compound & symmetry & method & result \\
\hline
BiHgLiF6 & P3 & PBEsol & unit-cell volume (Z = 1) 110.0 Å³; volume per atom 12.22 Å³ \\
Ra2TeSe2 & I4/mmm & r2SCAN+rVV10 & unit-cell volume (10 atoms) 364.1 Å³; volume per atom 36.41 Å³ \\